We ran r²SCAN on orthorhombic Au2KCs3O (No. 71) and found that its theoretical least direct gap with spin-orbit coupling is 0.63 eV.
We ran r²SCAN on trigonal Ru2BaO6 (No. 162) (at 600 K) and found that its median free path (heat carriers) is 6.4 nm, its median speed (heat carriers) is 2.5 km/s and its median lifetime (heat carriers) is 3.3 ps.
When orthorhombic Sb (No. 64) is calculated with r2SCAN+rVV10, the permittivity at 633 nm (ε1) is 20 and the permittivity at 633 nm (ε2) is 37.
When Sc6Fe2Bi (Immm) is calculated with r²SCAN, the nearest neighbours (Fe–Fe) is 2.15 Å, the nearest neighbours (Sc–Fe) is 2.62 Å and the nearest neighbours (Sc–Bi) is 3.01 Å.
We ran r2SCAN+U on tetragonal VCuAgO4 (No. 82) and found that its mean spins with what they induce (Cu) is 1 μB.
We ran r²SCAN on La5In3Br (P63/mcm) and found that its states at the Fermi level per eV per atom of its element (La 5d) is 0.71, its states at the Fermi level per eV per atom of its element (La 4f) is 0.084, its states at the Fermi level per eV per atom of its element (In 5s) is 0.033, its states at the Fermi level per eV per atom of its element (In 5p) is 0.72 and its states at the Fermi level per eV per atom of its element (Br 4p) is 0.039.
We ran r²SCAN on orthorhombic InCdZr2 (No. 65) and found that its formation energy is -0.30 eV/atom.
When a F dopant on a Se site (F_Se) in orthorhombic Ag3PSe4 (No. 31) (site 4b at 0.23 0.64 0.5) is calculated with HSE, the transition level above valence band (+1/0) is 1.38 eV and the transition level below conduction band (+1/0) is 0.02 eV.
We ran r2SCAN+U+rVV10 shifted to the HSE06 gap on triclinic MoH2Br6 (No. 2) and found that its refractive index at long wavelengths is 2.16, its electronic permittivity is 4.68, its refractive index at 589 nm is 2.09, its birefringence at long wavelengths is 0.345, its birefringence at 589 nm is 0.090 and its onset of direct absorption at 1 per μm is 1.18 eV.
We ran r²SCAN on orthorhombic In3Sc2Y3 (No. 71) and found that its resistivity times mean free path along worst axis is 41.0 ×10⁻¹⁶ Ω m².
When monoclinic C16H14ClNO (No. 4) is calculated with r2SCAN+rVV10, the electron mass (at 2° from a) is 3.6 m_e, the electron mass (along b) is 13 m_e and the electron mass (at 2° from the normal to the ab plane) is 49 m_e.
We ran r²SCAN on Zr4Ir3Pt (Pm) and found that its elastic constant (C11) is 246 GPa, its elastic constant (C12) is 171 GPa, its elastic constant (C13) is 166 GPa, its elastic constant (C22) is 284 GPa, its elastic constant (C23) is 155 GPa and its elastic constant (C33) is 162 GPa.
We ran HSE on trigonal Ba3Te2Se (No. 164) and found that its theoretical least direct gap is 2.71 eV, its theoretical band gap with spin-orbit coupling is 2.06 eV and its theoretical least direct gap with spin-orbit coupling is 2.48 eV.
We ran HSE on the (010) surface of AgBO2 (Cc) (ending in Ag over O, from the bulk band edges) and found that its surface electron affinity is 2.80 eV.
When triclinic C15H17N3OS (No. 2) is calculated with r2SCAN+rVV10, the energy above hull is 213 meV/atom, the cohesive energy is 4.81 eV/atom and the density is 1.40 g/cm³.
We ran r²SCAN on NaGaCl2F2 (Cmcm) and found that its mean Bader basin volume (Na) is 9.3 Å³, its mean Bader basin volume (Ga) is 9.7 Å³, its mean Bader basin volume (Cl) is 32.6 Å³ and its mean Bader basin volume (F) is 16.9 Å³.
When a Ni dopant on a Ge site (Ni_Ge) in rhombohedral GeTe is calculated with r2SCAN+rVV10 with HSE06 band edges, the zero phonon line (hole capture at charge -1) is 0.40 eV.
When a 4H-SiC channel with an a-Zr0.7Ta0.3O2.15 dielectric is calculated with r2SCAN with hybrid band edges (remark: a learned potential made the glass), the hole barrier is 2.007 eV.
When HfNbCGa (P63mc) is calculated with HISS, the theoretical band gap is 0.00 eV.
We ran r2SCAN shifted to the HSE06 gap on Ca3B2N4 (Cmce) and found that its refractive index at 589 nm (along a) is 2.01, its refractive index at 589 nm (along b) is 2.03 and its refractive index at 589 nm (along c) is 2.05.
We ran GGA-PBEsol on orthorhombic Mo6NbW (No. 38) and found that its lowest optical phonon at the zone centre (negative if imaginary) is 146.1 cm⁻¹, its electron-phonon coupling constant λ is 0.318 and its electrons' mean free path at 300 K is 15.73 nm.
When hexagonal Ga4MgCa (No. 191) (on the lattice of SrMgGa4) is calculated with LDA, the density of states within about 0.2 eV of the Fermi level is 0.411 states/eV per atom.
When trigonal BaGeTeO6 (No. 149) (at 300 K) is calculated with r²SCAN, the median speed (heat carriers along the best direction) is 2.2 km/s and the median lifetime (heat carriers along the best direction) is 10 ps.
When monoclinic Al2Ba3P4 (No. 15) (at 600 K) is calculated with r2SCAN+rVV10, the cubic forces at classical thermal displacements percent of harmonic is 28, the four phonon percent of heat carrying phonons scattering is 15 and the tunnelling percent of conductivity is 18.
We ran r2SCAN + spin-orbit coupling on tetragonal Mn3CrV2 (No. 123) and found that its orbital moments (spins along c, V) is -0.022 μB and its orbital moments (spins along a, V) is -0.022 μB.
When a disordered solid solution of Al3.5Ni0.5C3 (No. 166) is calculated with HSE, the theoretical band gap is 0.89 eV.
We ran GGA-PBEsol on rhombohedral Ti5Si (No. 155) (at 5 GPa) and found that its density of states within about 0.2 eV of the Fermi level is 0.918 states/eV per atom.
When monoclinic VSnI4 (No. 12) is calculated with r2SCAN+U+rVV10, the hole mass within layers is 1.9 m_e, the hole density of states mass is 1.2 m_e, the effective density of valence states at 300 K is 3.4e+19 per cm³, the distance to the next valence band of its spin is 0.64 eV and the distance to the valence top of the other spin is 0.10 eV.
We ran GGA-PBEsol on cubic In2Ti6CN (No. 225) and found that its density of states within about 0.4 eV of the Fermi level is 0.893 states/eV per atom, its shear modulus (Hill average) is 77.54 GPa, its Young's modulus (Hill average) is 200.9 GPa, its highest zone-centre vibration of the computed cell is 647.5 cm⁻¹, its energy of mixing from Ti3InN and Ti3InC in the Pm-3m structure is -4.815 meV/atom and its Poisson's ratio (Hill average) is 0.295.
When orthorhombic HfGe (No. 62) is calculated with r²SCAN, the nearest neighbours (Ge–Ge) is 2.66 Å and the nearest neighbours (Hf–Ge) is 2.70 Å.
We ran r²SCAN on tetragonal CdNa4OF4 (No. 123) and found that its volume is 12.3 Å³/atom.
When the 119Sn Mössbauer spectrum of YZn2Sn (P4/mmm) is calculated with r²SCAN, the isomer shift against CaSnO3 or SnO2 (Sn) is 2.01 mm/s, the quadrupole splitting (Sn) is -1.65 mm/s, the field gradient Vzz (Sn) is 19.9 ×10²¹ V/m² and the field gradient's asymmetry (Sn) is 0.00.